compound & space group & method & result \\
\hline
RuN2 (ruthenium dinitride) & Pnnm & r2SCAN meta-GGA & bare plasma frequency ω_pl 3.97 eV; rms electron group velocity at E_F 3.96 ×10⁵ m/s; resistivity–mean free path product (ρλ) 13.9 ×10⁻¹⁶ Ω m²; plasma frequency along the direction where it is lowest 3.33 eV; maximum Drude plasma frequency 4.66 eV; resistivity scaling figure of merit ρλ for the best axis 12.2 ×10⁻¹⁶ Ω m² \\
Pt2ScB & P6222 & r2SCAN meta-GGA & bare plasma frequency ω_pl 1.20 eV; rms electron group velocity at E_F 2.13 ×10⁵ m/s; resistivity–mean free path product (ρλ) 87.8 ×10⁻¹⁶ Ω m²; plasma frequency along the direction where it is lowest 1.03 eV; maximum Drude plasma frequency 1.49 eV; resistivity scaling figure of merit ρλ for the best axis 76.8 ×10⁻¹⁶ Ω m² \\
ZnZrHf4 & P4/mmm & r2SCAN meta-GGA & bare plasma frequency ω_pl 4.00 eV; rms electron group velocity at E_F 3.39 ×10⁵ m/s; resistivity–mean free path product (ρλ) 11.3 ×10⁻¹⁶ Ω m²; plasma frequency along the direction where it is lowest 2.94 eV; maximum Drude plasma frequency 4.43 eV; resistivity scaling figure of merit ρλ for the best axis 9.19 ×10⁻¹⁶ Ω m² \\
AuPd14Mn & P4/mmm & r2SCAN meta-GGA & bare plasma frequency ω_pl 4.77 eV; rms electron group velocity at E_F 3.47 ×10⁵ m/s; resistivity–mean free path product (ρλ) 9.92 ×10⁻¹⁶ Ω m²; plasma frequency along the direction where it is lowest 4.28 eV; maximum Drude plasma frequency 4.99 eV; resistivity scaling figure of merit ρλ for the best axis 9.23 ×10⁻¹⁶ Ω m² \\
InZn6Au12 & R-3 & r2SCAN meta-GGA & bare plasma frequency ω_pl 6.66 eV; rms electron group velocity at E_F 10.6 ×10⁵ m/s; resistivity–mean free path product (ρλ) 12.4 ×10⁻¹⁶ Ω m²; plasma frequency along the direction where it is lowest 6.39 eV; maximum Drude plasma frequency 7.18 eV; resistivity scaling figure of merit ρλ for the best axis 10.5 ×10⁻¹⁶ Ω m² \\
cubic Laves phase Be2Cu & - & r2SCAN meta-GGA & bare plasma frequency ω_pl 5.96 eV; rms electron group velocity at E_F 9.26 ×10⁵ m/s; resistivity–mean free path product (ρλ) 13.1 ×10⁻¹⁶ Ω m² \\
Bi3Pd4Ba2As & P-4m2 & r²SCAN+rVV10 & bare plasma frequency ω_pl 3.90 eV; rms electron group velocity at E_F 5.05 ×10⁵ m/s; resistivity–mean free path product (ρλ) 18.6 ×10⁻¹⁶ Ω m²; plasma frequency along the direction where it is lowest 1.38 eV; maximum Drude plasma frequency 4.67 eV; resistivity scaling figure of merit ρλ for the best axis 13.2 ×10⁻¹⁶ Ω m² \\
Mg6Pd5In & Immm & r2SCAN meta-GGA & bare plasma frequency ω_pl 6.65 eV; rms electron group velocity at E_F 9.37 ×10⁵ m/s; resistivity–mean free path product (ρλ) 10.8 ×10⁻¹⁶ Ω m²; plasma frequency along the direction where it is lowest 6.21 eV; maximum Drude plasma frequency 6.88 eV; resistivity scaling figure of merit ρλ for the best axis 10.1 ×10⁻¹⁶ Ω m² \\
MgScY2C & P4/mmm & r2SCAN meta-GGA & bare plasma frequency ω_pl 2.15 eV; rms electron group velocity at E_F 2.18 ×10⁵ m/s; resistivity–mean free path product (ρλ) 27.3 ×10⁻¹⁶ Ω m²; plasma frequency along the direction where it is lowest 1.83 eV; maximum Drude plasma frequency 2.68 eV; resistivity scaling figure of merit ρλ for the best axis 21.0 ×10⁻¹⁶ Ω m² \\
SrAu2Si & Cmcm & r2SCAN meta-GGA & bare plasma frequency ω_pl 3.70 eV; rms electron group velocity at E_F 6.00 ×10⁵ m/s; resistivity–mean free path product (ρλ) 22.6 ×10⁻¹⁶ Ω m²; plasma frequency along the direction where it is lowest 2.90 eV; maximum Drude plasma frequency 4.17 eV; resistivity scaling figure of merit ρλ for the best axis 18.8 ×10⁻¹⁶ Ω m² \\
Tc2VTi & Fm-3m & r2SCAN meta-GGA & bare plasma frequency ω_pl 6.70 eV; rms electron group velocity at E_F 5.83 ×10⁵ m/s; resistivity–mean free path product (ρλ) 6.83 ×10⁻¹⁶ Ω m² \\
Ir3Te4S2 & C2/m & r2SCAN meta-GGA & bare plasma frequency ω_pl 1.58 eV; rms electron group velocity at E_F 3.61 ×10⁵ m/s; resistivity–mean free path product (ρλ) 73.3 ×10⁻¹⁶ Ω m²; plasma frequency along the direction where it is lowest 0.86 eV; maximum Drude plasma frequency 2.26 eV; resistivity scaling figure of merit ρλ for the best axis 36.8 ×10⁻¹⁶ Ω m² \\
AlPdCoZr & F-43m & r2SCAN meta-GGA & bare plasma frequency ω_pl 3.56 eV; rms electron group velocity at E_F 4.68 ×10⁵ m/s; resistivity–mean free path product (ρλ) 18.6 ×10⁻¹⁶ Ω m² \\
Al4Ni2YCa & Amm2 & r2SCAN meta-GGA & bare plasma frequency ω_pl 4.01 eV; rms electron group velocity at E_F 4.66 ×10⁵ m/s; resistivity–mean free path product (ρλ) 15.4 ×10⁻¹⁶ Ω m²; plasma frequency along the direction where it is lowest 3.51 eV; maximum Drude plasma frequency 4.79 eV; resistivity scaling figure of merit ρλ for the best axis 11.8 ×10⁻¹⁶ Ω m² \\
CaMg2Ag & Cmcm & r2SCAN meta-GGA & bare plasma frequency ω_pl 4.97 eV; rms electron group velocity at E_F 6.76 ×10⁵ m/s; resistivity–mean free path product (ρλ) 14.6 ×10⁻¹⁶ Ω m²; plasma frequency along the direction where it is lowest 3.98 eV; maximum Drude plasma frequency 5.41 eV; resistivity scaling figure of merit ρλ for the best axis 12.5 ×10⁻¹⁶ Ω m² \\
Li2PaWO6 & P-1 & r2SCAN meta-GGA & bare plasma frequency ω_pl 0.24 eV; rms electron group velocity at E_F 0.88 ×10⁵ m/s; resistivity–mean free path product (ρλ) 791 ×10⁻¹⁶ Ω m²; plasma frequency along the direction where it is lowest 0.19 eV; maximum Drude plasma frequency 0.28 eV; resistivity scaling figure of merit ρλ for the best axis 583 ×10⁻¹⁶ Ω m² \\